Simulation summary

Ag₅GeTe₆ (space group C2/m)
functional: r²SCAN+rVV10
plasma frequency: 4.17 eV
rms Fermi velocity: 5.77 ×10⁵ m/s
resistivity times mean free path: 17.4 ×10⁻¹⁶ Ω m²
lowest plasma frequency: 4.02 eV
highest plasma frequency: 4.41 eV
resistivity times mean free path along best axis: 15.9 ×10⁻¹⁶ Ω m²

SnAgBaTe₃ (space group P2₁/m)
functional: r²SCAN+rVV10
plasma frequency: 1.38 eV
rms Fermi velocity: 2.47 ×10⁵ m/s
resistivity times mean free path: 68.4 ×10⁻¹⁶ Ω m²
lowest plasma frequency: 1.10 eV
highest plasma frequency: 1.55 eV
resistivity times mean free path along best axis: 53.3 ×10⁻¹⁶ Ω m²

Ga₂MgBa₈ (space group Imm2)
functional: r²SCAN
plasma frequency: 1.22 eV
rms Fermi velocity: 2.05 ×10⁵ m/s
resistivity times mean free path: 72.9 ×10⁻¹⁶ Ω m²
lowest plasma frequency: 1.08 eV
highest plasma frequency: 1.34 eV
resistivity times mean free path along best axis: 61.9 ×10⁻¹⁶ Ω m²

GaCr₂V₄ (space group R3̄m)
functional: r²SCAN
plasma frequency: 1.98 eV
rms Fermi velocity: 1.19 ×10⁵ m/s
resistivity times mean free path: 17.0 ×10⁻¹⁶ Ω m²
lowest plasma frequency: 1.75 eV
highest plasma frequency: 2.36 eV
resistivity times mean free path along best axis: 12.5 ×10⁻¹⁶ Ω m²

Au₇Cu₅Sr (space group Imm2)
functional: r²SCAN
plasma frequency: 4.89 eV
rms Fermi velocity: 7.50 ×10⁵ m/s
resistivity times mean free path: 16.7 ×10⁻¹⁶ Ω m²
lowest plasma frequency: 4.28 eV
highest plasma frequency: 5.21 eV
resistivity times mean free path along best axis: 15.4 ×10⁻¹⁶ Ω m²

Nb₅TiSb₂ (space group P4̄m2)
functional: r²SCAN
plasma frequency: 2.78 eV
rms Fermi velocity: 2.33 ×10⁵ m/s
resistivity times mean free path: 16.7 ×10⁻¹⁶ Ω m²
lowest plasma frequency: 2.67 eV
highest plasma frequency: 2.98 eV
resistivity times mean free path along best axis: 14.8 ×10⁻¹⁶ Ω m²

Au₈Rh (space group I4/mmm)
functional: r²SCAN
plasma frequency: 5.74 eV
rms Fermi velocity: 6.55 ×10⁵ m/s
resistivity times mean free path: 10.8 ×10⁻¹⁶ Ω m²
lowest plasma frequency: 5.50 eV
highest plasma frequency: 5.85 eV
resistivity times mean free path along best axis: 10.6 ×10⁻¹⁶ Ω m²

Cu₂YCaSi₄ (space group Amm2)
functional: r²SCAN
plasma frequency: 3.92 eV
rms Fermi velocity: 6.68 ×10⁵ m/s
resistivity times mean free path: 23.1 ×10⁻¹⁶ Ω m²
lowest plasma frequency: 2.39 eV
highest plasma frequency: 4.63 eV
resistivity times mean free path along best axis: 17.5 ×10⁻¹⁶ Ω m²

TaZr₅C₆ (space group C2/m)
functional: r²SCAN
plasma frequency: 4.44 eV
rms Fermi velocity: 7.47 ×10⁵ m/s
resistivity times mean free path: 18.9 ×10⁻¹⁶ Ω m²
lowest plasma frequency: 4.35 eV
highest plasma frequency: 4.55 eV
resistivity times mean free path along best axis: 18.1 ×10⁻¹⁶ Ω m²

Cr2MnGaN (space group Pmm2)
functional: r²SCAN
plasma frequency: 3.09 eV
rms Fermi velocity: 2.83 ×10⁵ m/s
resistivity times mean free path: 15.8 ×10⁻¹⁶ Ω m²
lowest plasma frequency: 2.10 eV
highest plasma frequency: 3.67 eV
resistivity times mean free path along best axis: 10.9 ×10⁻¹⁶ Ω m²

PuCr₄Se₈ (space group R3̄m)
functional: r²SCAN
plasma frequency: 0.49 eV
rms Fermi velocity: 0.62 ×10⁵ m/s
resistivity times mean free path: 148 ×10⁻¹⁶ Ω m²
lowest plasma frequency: 0.41 eV
highest plasma frequency: 0.61 eV
resistivity times mean free path along best axis: 100 ×10⁻¹⁶ Ω m²

LaY3B24 (space group Cmmm)
functional: r²SCAN
plasma frequency: 5.08 eV
rms Fermi velocity: 9.38 ×10⁵ m/s
resistivity times mean free path: 18.8 ×10⁻¹⁶ Ω m²
lowest plasma frequency: 4.69 eV
highest plasma frequency: 5.59 eV
resistivity times mean free path along best axis: 16.2 ×10⁻¹⁶ Ω m²

Ga₁₂PtLa₄ (space group Im3̄m)
functional: r²SCAN
plasma frequency: 3.53 eV
rms Fermi velocity: 5.87 ×10⁵ m/s
resistivity times mean free path: 24.8 ×10⁻¹⁶ Ω m²

Pd₂Ba₂Si (space group Fdd2)
functional: r²SCAN
plasma frequency: 0.74 eV
rms Fermi velocity: 2.42 ×10⁵ m/s
resistivity times mean free path: 259 ×10⁻¹⁶ Ω m²
lowest plasma frequency: 0.54 eV
highest plasma frequency: 0.93 eV
resistivity times mean free path along best axis: 219 ×10⁻¹⁶ Ω m²

Mg₉Y₂Ca (space group R3̄m)
functional: r²SCAN
plasma frequency: 3.55 eV
rms Fermi velocity: 4.14 ×10⁵ m/s
resistivity times mean free path: 17.6 ×10⁻¹⁶ Ω m²
lowest plasma frequency: 3.47 eV
highest plasma frequency: 3.60 eV
resistivity times mean free path along best axis: 17.2 ×10⁻¹⁶ Ω m²

Pt₂Ca₂O₇ (space group Fd3̄m)
functional: r²SCAN
plasma frequency: 1.42 eV
rms Fermi velocity: 1.32 ×10⁵ m/s
resistivity times mean free path: 40.0 ×10⁻¹⁶ Ω m²
spin polarisation of current: -97 %

Sr2Ni4Ga3Sn (space group P-4m2)
functional: r²SCAN
plasma frequency: 4.14 eV
rms Fermi velocity: 4.63 ×10⁵ m/s
resistivity times mean free path: 13.9 ×10⁻¹⁶ Ω m²
lowest plasma frequency: 2.92 eV
highest plasma frequency: 4.63 eV
resistivity times mean free path along best axis: 11.1 ×10⁻¹⁶ Ω m²

Au₂PtSr₆ (space group P2₁/c)
functional: r²SCAN
plasma frequency: 1.93 eV
rms Fermi velocity: 3.02 ×10⁵ m/s
resistivity times mean free path: 42.3 ×10⁻¹⁶ Ω m²
lowest plasma frequency: 1.79 eV
highest plasma frequency: 2.12 eV
resistivity times mean free path along best axis: 34.9 ×10⁻¹⁶ Ω m²

In4BiTe2 (space group C2/m)
functional: r²SCAN+rVV10
plasma frequency: 3.63 eV
rms Fermi velocity: 7.16 ×10⁵ m/s
resistivity times mean free path: 28.3 ×10⁻¹⁶ Ω m²
lowest plasma frequency: 2.22 eV
highest plasma frequency: 4.23 eV
resistivity times mean free path along best axis: 21.6 ×10⁻¹⁶ Ω m²

Pt (space group I4/mmm)
functional: r²SCAN
plasma frequency: 10.14 eV
rms Fermi velocity: 7.54 ×10⁵ m/s
resistivity times mean free path: 3.87 ×10⁻¹⁶ Ω m²
lowest plasma frequency: 9.89 eV
highest plasma frequency: 10.62 eV
resistivity times mean free path along best axis: 3.44 ×10⁻¹⁶ Ω m²
measured: Pt (fcc, Fm-3m): plasma energy = 5.15 eV (optical)

Ga₅PtCo₄ (space group P4/mmm)
functional: r²SCAN
plasma frequency: 4.26 eV
rms Fermi velocity: 5.14 ×10⁵ m/s
resistivity times mean free path: 14.6 ×10⁻¹⁶ Ω m²
lowest plasma frequency: 2.41 eV
highest plasma frequency: 4.94 eV
resistivity times mean free path along best axis: 10.7 ×10⁻¹⁶ Ω m²

YSi (space group Pnma)
functional: r²SCAN
plasma frequency: 3.62 eV
rms Fermi velocity: 4.92 ×10⁵ m/s
resistivity times mean free path: 18.9 ×10⁻¹⁶ Ω m²
lowest plasma frequency: 2.33 eV
highest plasma frequency: 5.17 eV
resistivity times mean free path along best axis: 9.44 ×10⁻¹⁶ Ω m²

Au₃MgBa₂Sb₄ (space group P4̄m2)
functional: r²SCAN+rVV10
plasma frequency: 3.93 eV
rms Fermi velocity: 11.2 ×10⁵ m/s
resistivity times mean free path: 36.9 ×10⁻¹⁶ Ω m²
lowest plasma frequency: 0.70 eV
highest plasma frequency: 4.79 eV
resistivity times mean free path along best axis: 25.0 ×10⁻¹⁶ Ω m²

FeTa₈ (space group I4/mmm)
functional: r²SCAN
plasma frequency: 4.64 eV
rms Fermi velocity: 3.69 ×10⁵ m/s
resistivity times mean free path: 9.20 ×10⁻¹⁶ Ω m²
lowest plasma frequency: 3.45 eV
highest plasma frequency: 6.39 eV
resistivity times mean free path along best axis: 4.82 ×10⁻¹⁶ Ω m²

Al₄Zn₂Sr₃ (space group C2/m)
functional: r²SCAN
plasma frequency: 3.12 eV
rms Fermi velocity: 5.20 ×10⁵ m/s
resistivity times mean free path: 28.4 ×10⁻¹⁶ Ω m²
lowest plasma frequency: 2.27 eV
highest plasma frequency: 3.73 eV
resistivity times mean free path along best axis: 19.8 ×10⁻¹⁶ Ω m²

Ti4TaN4 (space group I4/m)
functional: r²SCAN
plasma frequency: 3.40 eV
rms Fermi velocity: 3.44 ×10⁵ m/s
resistivity times mean free path: 16.6 ×10⁻¹⁶ Ω m²
lowest plasma frequency: 2.82 eV
highest plasma frequency: 3.65 eV
resistivity times mean free path along best axis: 14.5 ×10⁻¹⁶ Ω m²

Sr2AgSn3 (space group Fmmm)
functional: r²SCAN
plasma frequency: 1.84 eV
rms Fermi velocity: 4.10 ×10⁵ m/s
resistivity times mean free path: 62.5 ×10⁻¹⁶ Ω m²
lowest plasma frequency: 1.36 eV
highest plasma frequency: 2.24 eV
resistivity times mean free path along best axis: 42.4 ×10⁻¹⁶ Ω m²

Ga₂Ni₂Mg₃ (space group Pbcm)
functional: r²SCAN
plasma frequency: 3.25 eV
rms Fermi velocity: 4.33 ×10⁵ m/s
resistivity times mean free path: 22.0 ×10⁻¹⁶ Ω m²
lowest plasma frequency: 2.56 eV
highest plasma frequency: 3.83 eV
resistivity times mean free path along best axis: 17.0 ×10⁻¹⁶ Ω m²

WB₄ (space group P6₃/mmc)
functional: r²SCAN
plasma frequency: 3.33 eV
rms Fermi velocity: 6.06 ×10⁵ m/s
resistivity times mean free path: 30.0 ×10⁻¹⁶ Ω m²
lowest plasma frequency: 2.25 eV
highest plasma frequency: 4.81 eV
resistivity times mean free path along best axis: 14.6 ×10⁻¹⁶ Ω m²

Ag₃TeS (space group R3̄)
functional: r²SCAN
plasma frequency: 1.85 eV
rms Fermi velocity: 2.16 ×10⁵ m/s
resistivity times mean free path: 36.5 ×10⁻¹⁶ Ω m²
lowest plasma frequency: 1.67 eV
highest plasma frequency: 2.17 eV
resistivity times mean free path along best axis: 29.4 ×10⁻¹⁶ Ω m²

ScFeRhIr (space group F-43m)
functional: r²SCAN
plasma frequency: 3.70 eV
rms Fermi velocity: 4.64 ×10⁵ m/s
resistivity times mean free path: 20.7 ×10⁻¹⁶ Ω m²
spin polarisation of current: 49 %

TaHfB₃ (space group Cmcm)
functional: r²SCAN
plasma frequency: 4.27 eV
rms Fermi velocity: 7.42 ×10⁵ m/s
resistivity times mean free path: 21.5 ×10⁻¹⁶ Ω m²
lowest plasma frequency: 3.92 eV
highest plasma frequency: 4.74 eV
resistivity times mean free path along best axis: 17.5 ×10⁻¹⁶ Ω m²